Computed values

Q: What does r²SCAN give for Mn2RhTe6 (P21/c)?
A: The shear modulus μ is 31 GPa and the modulus of elasticity is 76 GPa.

Task: estimate the r²SCAN result for ScZr2Ag6 (R-3m).
Answer: V_zz(Sc) 1.00 ×10²¹ V/m², Sc quadrupolar asymmetry parameter η_Q 0.00, Sc quadrupolar coupling constant C_Q (absolute value) 5.31 MHz, highest-frequency Sc NQR line 1.14 MHz, V_zz(Zr) 5.27 ×10²¹ V/m² and Zr quadrupolar asymmetry parameter η_Q 0.00

Q: What does r2SCAN + SOC give for electrons in ErZnAsO (P4/nmm)?
A: The thermopower S with 1e+18 carriers/cm³ at 600 K is -722 uV/K, the thermopower S with 1e+19 carriers/cm³ at 600 K is -524 uV/K, the thermopower S with 1e+20 carriers/cm³ at 600 K is -328 uV/K and the thermopower S with 1e+21 carriers/cm³ at 600 K is -152 uV/K.

Task: estimate the revTPSS result for Ge2CdBr6 (P-31m).
Answer: theoretical min. direct gap 2.658 eV

Q: What does r2SCAN+rVV10 give for C8H6FNO (P21)?
A: The shear modulus μ is 4.8 GPa, the modulus of elasticity is 13.0 GPa, the ν is 0.34, the volumetric mass density is 1.54 g cm⁻³, the bulk modulus B is 12.6 GPa and the elastic anisotropy index Aᵁ is 0.86.

Task: estimate the r²SCAN result for BaCaAu2In2 (P-3m1).
Answer: V_zz(Ba) -6.28 ×10²¹ V/m², Ba quadrupolar asymmetry parameter η_Q 0.00, Ba quadrupolar coupling constant C_Q (absolute value) 35.8 MHz, highest-frequency Ba NQR line 17.9 MHz, V_zz(Ca) 1.12 ×10²¹ V/m² and Ca quadrupolar asymmetry parameter η_Q 0.00

Q: What does r²SCAN give for Ti2VFe (P4/mmm)?
A: The elastic modulus C13 is 118.1 GPa, the elastic modulus C33 is 238.3 GPa, the elastic modulus C44 is 84.19 GPa, the Poisson's ratio from the Hill-averaged bulk and shear moduli is 0.306, the polycrystalline longitudinal sound velocity is 6.683 km/s and the shear sound speed (polycrystalline) is 3.535 km/s.

Q: What does r2SCAN shifted to the HSE06 gap give for CaRuO3 (R-3)?
A: The theoretical excess of the optical onset over the energy gap is 0.01 eV, the direct absorption edge (α = 10 μm⁻¹) is 2.39 eV, the direct absorption coefficient at 589 nm is 0.00 per μm and the maximum theoretical PV efficiency for a 0.5-micrometer-thick absorber (direct absorption only) is 14.7 %.

Q: What does r²SCAN give for Ba2Ag5Al4Ge (Amm2)?
A: The N_5d(E_F) of Ba in states/(eV·Ba atom) is 0.52, the N_4d(E_F) of Ag in states/(eV·Ag atom) is 0.037, the N_3p(E_F) of Al in states/(eV·Al atom) is 0.28, the N_4s(E_F) of Ge in states/(eV·Ge atom) is 0.056 and the N_4p(E_F) of Ge in states/(eV·Ge atom) is 0.25.

Task: estimate the r²SCAN result for YMgAgAl (F-43m).
Answer: minimum Mg–Ag interatomic distance 3.01 angstrom, minimum Y–Ag interatomic distance 3.01 angstrom and minimum Y–Al interatomic distance 3.01 angstrom

Task: estimate the GGA-PBEsol result for Y2AlN3 (Immm).
Answer: volume per atom 12.5 Å³/atom

Task: estimate the DFT-LDA result for Sc2TiInO6 (R3) (on the lattice of Sc2TiBiO6).
Answer: density of states within about 0.2 eV of the Fermi energy 0.449 states/eV per atom

Q: What does r²SCAN give for Sr4IrGa3 (Pmm2)?
A: The density of states at the Fermi level is 0.60 per eV per atom.

Q: What does GGA-PBEsol give for VMo2CrN4 (P3m1) (remark: without LO-TO splitting)?
A: The highest phonon wavenumber at q = 0 (without LO–TO splitting) is 659 cm-1.

Task: estimate the r2SCAN with HSE06 band edges result for a Zn_Sn center in ZnSnF6 (R-3) (growth conditions giving the lowest defect formation energy) (remark: further charges may be stable).
Answer: E_f(q = -1, E_F = E_VBM) 4.42 eV and E_f(q = -2, E_F = E_VBM) 8.86 eV

Task: estimate the N12 result for Si3C2Ge (I-4m2) (+1.5% biaxial strain in the (100) plane).
Answer: density of states within about 0.2 eV of the Fermi energy 0.202 states/eV per atom, strain energy 2.989 meV atom⁻¹ and average in-plane normal stress (+ tensile, − compressive) 0.834 GPa